DFT results

r²SCAN run on Pd2Au3Ag [#12] finished: formation energy from the elements = -0.09 eV atom⁻¹
r²SCAN run on YP2O6F [#74] finished: formation energy from the elements = -2.97 eV atom⁻¹